Compound, Symmetry, Method, Compression modulus [GPa]
ZrMnFe, Imma, r²SCAN, 79
Au₂CaGeSn, "P4/nmm, tetragonal", r²SCAN, 78
Al₂Ba₃N₄, "Pnna, orthorhombic", r²SCAN, 84
ordered InSe₀.₂₅S₀.₇₅, "Cm, monoclinic", PET-MAD-S 1.6+D3(BJ) (machine-learned potential), 31
alpha-quartz-type GaAsO4, P3121, BLYP, 34
VO(SO₄)·6H₂O, "P1̄, triclinic", r²SCAN+U+rVV10, 29
AlCrTa₆, "Pm3̄, cubic", r²SCAN, 186
BaN₃Ru, "Cmcm, orthorhombic", r²SCAN, 91
AsIn₇N₂P₄, "R3m, rhombohedral", MACE-MPA-0 (machine-learned potential), 70
Ag₈Ge₃Hg₄NiO₁₆, "P1, triclinic", r²SCAN, 71
BaCaMgP2, Cmc21, r²SCAN+rVV10, 49
CrIn4, Im-3m, r²SCAN, 51